* AsIn2LiS2 [I-4m2]: HSE06 conduction-band effective mass 0.15 m_0
* Ni2BeSi2 [P-3m1]: r2SCAN compression modulus 187 GPa
* Cl8Cu2HfNa [P-1]: r²SCAN+rVV10 energy above hull (E_hull) 33 meV/atom, E_coh 3.77 eV/atom, theoretical density 3.51 g cm⁻³, formation energy with SOC -1.554 eV/atom
* BaBi3Pt [Pmn21]: r²SCAN+rVV10 compression modulus 57 GPa